DFT results

r2SCAN meta-GGA predicts that Cs2MgI3Br (space group Immm) has a magnetic moment of 0.00 μB per formula unit.
HSE06 hybrid DFT predicts that Ca3MgSe4 (space group No. 139) has a net magnetic moment of 0.00 μB per formula unit.
r2SCAN meta-GGA predicts that WRh (space group No. 51) has a total spin moment per formula unit of 0.00 μB.
r2SCAN meta-GGA predicts that CoAlO3 (space group C2/m) has a total magnetic moment of 0.00 μB per formula unit.
r2SCAN meta-GGA predicts that Fe3Sn7 (space group Im-3m) has a net magnetic moment of 0.00 μB per formula unit.
r2SCAN meta-GGA predicts that Mn2FeSe4 (space group No. 12) has a total magnetic moment per formula unit of 4.00 Bohr magnetons.
r2SCAN+U+rVV10 gives MgCo2O4 (space group Fd-3m) a total magnetic moment per formula unit of 0.00 Bohr magnetons.
r2SCAN+rVV10 gives Cs2YbCl4 (space group No. 139) a net moment of 0.00 μB/formula unit.
GGA-PBE predicts that ScHfNi (space group No. 69) has a magnetic moment of 0.00 μB per formula unit.
r2SCAN meta-GGA gives Gd2Co2Br (space group No. 187) a total magnetic moment per formula unit of 12.76 μB.
r2SCAN+rVV10 predicts that BaCoSn (space group No. 129) has a magnetic moment per formula unit of 0.00 μB.
HSE06 hybrid DFT predicts that KLiZrSe3 (space group No. 63) has a net moment per formula unit of 0.00 μB.
DFT-LDA predicts that CrRuCl3Br3 (space group R3) (remark: other calculations of this phase find no net moment) has a net magnetic moment of 2.05 μB/formula unit.
r2SCAN meta-GGA gives CsTl3F4 (space group No. 8) a total magnetic moment of 0.00 μB per formula unit.
r2SCAN meta-GGA predicts that Ba6Cu2Zn (space group No. 71) has a total magnetic moment per formula unit of 0.06 Bohr magnetons.
r2SCAN meta-GGA predicts that V2Al (space group I4/mmm) has a net moment of 0.00 μB/formula unit.
r2SCAN meta-GGA predicts that Be3Si6H8F6 (space group C2) has a net magnetic moment of 0.00 μB per formula unit.
DFT-LDA gives MoSiAs (space group Pnma) a total spin moment per formula unit of 0.00 μB.
r2SCAN meta-GGA gives Ni8Ga2B (space group No. 71) a total magnetic moment per formula unit of 0.00 Bohr magnetons.
r2SCAN+D4 gives W3Te2S4 (space group No. 8) a net magnetic moment of 0.00 μB per formula unit.
r2SCAN meta-GGA predicts that Co3NiN (space group Pm-3m) has a total magnetic moment of 5.70 μB/formula unit.
r2SCAN+U gives CoFeTeO6 (space group No. 102) a net magnetic moment of 1.00 μB per formula unit.
r2SCAN meta-GGA gives Co2Zn2B (space group No. 127) a magnetic moment of 0.00 μB/formula unit.
r2SCAN meta-GGA predicts that Sc2ZrO (space group No. 65) has a total spin moment per formula unit of 0.00 μB.